First-principles data

Y2FeCoGe2C (space group Cm), (20-1) face, outermost layer Ge, subsurface Co; r²SCAN; work function 4.6 eV
Ni3Ge(100) [Pm-3m] on a Sr3SiO5(100) [P4/ncc] substrate; r2SCAN+rVV10; shortest distance across 1.95 Å; interface dipole 2.93 eV
Pt(001) on ReB2(10−10) (rhenium diboride structure); r2SCAN+rVV10; work of separation 5.25 J/m²; work of adhesion (at most twice the metal's surface energy) 5.00 J/m²; contact angle 0 degrees; spacing 1.91 Å
Cs5BiMo4O16 (space group C2/c), Bi on Mo's site, site 8f at 0.21 0.31 0.64; r2SCAN with HSE06 band edges; transition level below conduction band (+3/+2) 4.05 eV; transition level above valence band (0/-1) 1.90 eV; transition level below conduction band (0/-1) 2.97 eV